- C16H12N4O2S in P-1: r2SCAN+rVV10 carbon 2p occupation number per atom 2.7, barycentre of the filled part of the C 2p band referenced to the valence band edge Ev -5.66 eV, hydrogen 1s occupation number per atom 0.7, barycentre of the filled part of the H 1s band referenced to the valence band edge Ev -6.28 eV, oxygen 2p occupation number per atom 4.4, barycentre of the filled part of the O 2p band referenced to the valence band edge Ev -4.36 eV